{"compound": "Ba3O7Ti2", "space_group": "#42", "system": "K incorporated on the Ba sublattice (KBa), Wyckoff 8c, x = 0, y = 0.18, z = 0.0, in the chemical potential limit that most favors the defect", "method": "r2SCAN with HSE06 band edges", "remark": "further charges may be stable", "formation energy at the VBM for charge state -1 [eV]": 1.91}
{"compound": "hexagonal Cl3La", "method": "r2SCAN+rVV10", "La 5d orbital occupancy per atom": 1.5, "La 4f orbital occupancy per atom": 0.2, "DOS-weighted average of E − E_VBM over occupied La 4f states [eV]": -1.19, "Cl 3p orbital occupancy per atom": 5.4, "DOS-weighted average of E − E_VBM over occupied Cl 3p states [eV]": -1.43}
{"compound": "AlGaSe3TeZn", "space_group": "#1", "method": "r2SCAN+rVV10 and r2SCAN", "remark": "signs depend on the cell's orientation", "piezoelectric strain tensor component d31 [pC/N]": 0.1, "piezoelectric strain tensor component d32 [pC/N]": -0.3, "piezoelectric strain tensor component d33 [pC/N]": 0.0, "piezoelectric strain tensor component d34 [pC/N]": -0.4, "piezoelectric strain tensor component d35 [pC/N]": -0.6, "piezoelectric strain tensor component d36 [pC/N]": 2.6}
{"compound": "Ga5P3Se3", "space_group": "#25", "method": "r2SCAN", "elastic stiffness constant C11 [GPa]": 135, "elastic stiffness constant C12 [GPa]": 14.5, "elastic stiffness constant C13 [GPa]": 39.4, "elastic stiffness constant C22 [GPa]": 123, "elastic stiffness constant C23 [GPa]": 38.1, "elastic stiffness constant C33 [GPa]": 95.0}
{"compound": "Cs2NaSb2Sc", "space_group": "#72", "method": "r2SCAN+rVV10", "Na NQCC (absolute value) [MHz]": 2.03, "highest-frequency Na NQR line [MHz]": 1.16, "main component Vzz of the EFG tensor at Sc [×10²¹ V/m²]": -2.08, "Sc-site field-gradient asymmetry parameter": 0.40, "Sc NQCC (absolute value) [MHz]": 11.1, "highest-frequency Sc NQR line [MHz]": 2.34}
{"compound": "C4H6AgN3", "space_group": "#122", "system": "H monovacancy (VH), crystallographic site 16e, x/a = 0.06, y/b = 0.62, z/c = 0.63", "method": "r2SCAN+rVV10 with HSE06 band edges", "unpaired-electron count n_unp at a net charge of +1": 0.00, "unpaired-electron count n_unp at a net charge of 0": 1, "unpaired-electron count n_unp at a net charge of -1": 0.00}
{"compound": "chalcopyrite BeGeP2", "system": "Ge monovacancy (VGe), at the allowed chemical potentials that minimize its formation energy", "method": "r2SCAN with HSE06 band edges", "remark": "further charges may be stable", "formation energy with the Fermi level at midgap [eV]": 2.27}
{"compound": "Ca3PN(100) deposited on SiO2(001) (I-42d)", "method": "r2SCAN+rVV10 with HSE06 band edges", "valence band discontinuity ΔEv (positive if higher in the film) [eV]": 5.07, "conduction band discontinuity ΔEc (positive if higher in the film) [eV]": -1.14}
{"compound": "Mg0.9Zn0.1SiAs2", "space_group": "I-42d", "system": "random alloy", "method": "r2SCAN", "average volume per atom [Å3/atom]": 23}
{"compound": "AgIn4Sc5", "space_group": "#123", "method": "r2SCAN", "d ln M/d ln V": 0.23, "hydrostatic bulk modulus [GPa]": 73.2}
{"compound": "LaSc2", "space_group": "R-3m", "method": "r2SCAN", "elastic stiffness constant C11 [GPa]": 75.9, "elastic stiffness constant C12 [GPa]": 32.0, "elastic stiffness constant C13 [GPa]": 16.7, "elastic stiffness constant C33 [GPa]": 74.5, "elastic stiffness constant C44 [GPa]": 31.2, "elastic stiffness constant C14 [GPa]": 7.0}
{"compound": "AuRu2Y5", "space_group": "#140", "method": "r2SCAN", "L* (CIELAB colour)": 81, "a* coordinate in CIELAB color space": 0.00, "b*": 3, "metric chroma C*ab": 3}
{"compound": "CuMo2N4Na", "space_group": "#166", "method": "r2SCAN+rVV10", "remark": "the magnetic order is undecided", "maximum on-site magnetic moment [Bohr magnetons]": 0.21, "magnetisation μ0M [T]": 0.05, "spin polarization ratio at the Fermi energy (absolute value) [%]": 9, "FM stabilisation energy against the most favourable competing order [meV per magnetic atom]": 3}
{"compound": "In3Pd", "space_group": "#59", "method": "r2SCAN", "D_calc [g/cm³]": 8.392, "average nearest-neighbour interatomic distance [Å]": 2.766, "cell parameter a [Å]": 3.297, "b [Å]": 6.012, "cell length c [Å]": 9.003, "mean first-shell distance at the In site [Å]": 3.080}
{"compound": "ClCrI2", "space_group": "#12", "method": "r2SCAN with spin–orbit coupling", "orbital moment per Cr atom for M ∥ [−0.45 0 1] [Bohr magnetons]": 0.032, "orbital moment per Cr atom for M ∥ [1 0 0.65] [Bohr magnetons]": 0.031}
{"compound": "zinc-blende GaSb", "space_group": "#216", "method": "DD-RSH-CAM with spin-orbit coupling", "theoretical DD-RSH-CAM direct–fundamental gap difference Eg,dir − Eg [eV]": 0.00}